Simulation summary

With r2SCANh, we obtain for trigonal Mg₇HgS₆Se₂ [P3m1, trigonal] a computed energy band gap of 2.4 eV.
With r2SCAN+rVV10, we obtain for monoclinic Sn₃Ga₂Br₈ [C2/m, monoclinic] a computed energy band gap of 1.9 eV.
With HSE06, we obtain for trigonal RhAl₂Ac₃O₉ [P3̄m1, trigonal] a computed energy band gap of 3.7 eV.
Calculations on tetragonal Al₂GaFe₃ [P4/mmm, tetragonal] (ε_biax = -1.2% in the (001) plane) with HSE06 yield a computed energy band gap of 0.0 eV.
With r2SCAN+D3(BJ), we obtain for monoclinic tetraarsenic pentasulfide [P2₁, monoclinic] a computed energy band gap of 2.0 eV.
Calculations on orthorhombic MnBC₅O₅Cl₂ [Fdd2, orthorhombic] with HSE06 yield a computed energy band gap of 5.0 eV.
Calculations on GaScIn2N4 [Cm] with r2SCAN yield a computed energy band gap of 1.5 eV.
With HSE06, we obtain for Li3AlSiO4(CO3) [P21/m] a computed energy band gap of 7.4 eV.
Calculations on cubic Cd₈Te₇Se [F4̄3m, cubic] with HSE06 yield a computed energy band gap of 1.4 eV.
Calculations on orthorhombic silicon monoselenide [Cmc2₁, orthorhombic] with HSE06 yield a computed energy band gap of 0.9 eV.
Calculations on rhombohedral PbHgF₆ [R3̄, rhombohedral] with HSE06 (remark: doubtful: it relaxed to a cell whose proportions differ from the given one's by over 8%) yield a computed energy band gap of 3.0 eV.
Calculations on orthorhombic KSrB₃H₁₂ [Pna2₁, orthorhombic] with HSE06 yield a computed energy band gap of 7.4 eV.
Calculations on Fr2NaGaCl5F [I4mm] (+3.6% shear strain between [110] and [001]) with DD-r2SCANH yield a computed energy band gap of 6.4 eV.
With r2SCAN, we obtain for rhombohedral AlInSb₂ [R3m, rhombohedral] a computed energy band gap of 0.8 eV.
With PBE0, we obtain for tetragonal ZnCdMg₂Te₄ [P4̄m2, tetragonal] (at 1.5 gigapascals) a computed energy band gap of 3.2 eV.
Calculations on a configurationally random alloy of Sr₂Cr₀.₇₅Al₀.₂₅TaO₆ [Fm3̄m, cubic] with HSE06 (remark: The cell didn't keep the structure that is given, since the atoms of one kind of site moved 0.18 Å together, so its values are those of a distorted form) yield a computed energy band gap of 4.1 eV.
Calculations on orthorhombic K₂CrCl₅·H₂O [Pnma, orthorhombic] with HSE06 yield a computed energy band gap of 4.3 eV.
Calculations on orthorhombic strontium zirconium selenide [Pnma, orthorhombic] with r2SCAN yield a computed energy band gap of 0.5 eV.
With r2SCAN, we obtain for monoclinic Mo₃W₆Nb [P2₁/m, monoclinic] a computed energy band gap of 0.0 eV.
With HSE06, we obtain for rhombohedral Ir₄Sb₉As₃ [R3, rhombohedral] a computed energy band gap of 0.6 eV.
Calculations on Ca3Cu4Sn4 [Immm] with r2SCAN yield a computed energy band gap of 0.0 eV.
With HSE06, we obtain for tetragonal Ta₂SnSrO₇ [I4̄m2, tetragonal] a computed energy band gap of 1.4 eV.
With HISS+SOC, we obtain for orthorhombic CoMnTi₄ [Cmmm, orthorhombic] a computed energy band gap of 0.0 eV.
With r2SCAN+rVV10, we obtain for Ge2PtSe2S4 [Cm] a computed energy band gap of 0.8 eV.